Simulation summary

## marcasite FeTe2 [Pnnm], interstitial H, in the growth that favours it most
r²SCAN with HSE06 band edges results
defect formation energy at mid-gap: 1.79 eV

## wurtzite-derived Mg₂SbN₃, v_N defect, Wyckoff site 8b, x = 0.16, y = 0.17, z = 0.39, at equilibrium with the host's decomposition phases
r²SCAN with HSE06 band edges results
remark: further charges may be stable
defect formation energy at mid-gap: 0.43 eV